First-principles data

Within AM05, CoHgF2 in R-3m, #166 (spins tetrahedral) is found to have a magnetic moment per atom of 0.0 μB per atom.

TaO(AsO4) in C2, #5 was studied in r²SCAN, where its magnetic moment per atom equals 0.0 μB per atom.

Within r²SCAN, ErZr3Ru4 in Im-3m, #229 (remark: 4f moments left out) is found to have a magnetic moment per atom of 0.0 μB per atom.

Ca4ZnO5 in I4, #79 was studied in HSE06, where its magnetic moment per atom equals 0.0 μB per atom.

scandium selenite in P6_3/m, #176 was studied in r²SCAN, where its magnetic moment per atom equals 0.0 μB per atom.

holmium aluminate in Pnma, #62 was studied in HSE06 (remark: 4f moments left out), where its magnetic moment per atom equals 0.0 μB per atom.

Within HSE06, orthorhombic lanthanum titanium trioxide in Pnma, #62 is found to have a magnetic moment per atom of 0.0 μB per atom. In the lab, LaTiO3 (phase not stated) shows a saturation moment per atom of 0.0014 μB (polycrystal, 4.2 K, weak ferromagnet, approximate value).

Within r²SCAN, the (110) surface of Fe4CoPt2Ni in P4mm (3.8 Å film) is found to have a magnetic moment per atom of 2.0 μB per atom.

Within r²SCAN, Li2La2Pr4Ga in I4/mmm, #139 (remark: 4f moments left out) is found to have a magnetic moment per atom of 0.0 μB per atom.

KHg2PdBr8 in P-1, #2 was studied in r2SCAN+rVV10, where its magnetic moment per atom equals 0.0 μB per atom.

Within r²SCAN, Ag2Sn2Ge3P6 in I-42m, #121 is found to have a magnetic moment per atom of 0.0 μB per atom.

CuIn3Te5 in P6_3/mmc, #194 was studied in r2SCAN+rVV10, where its magnetic moment per atom equals 0.0 μB per atom.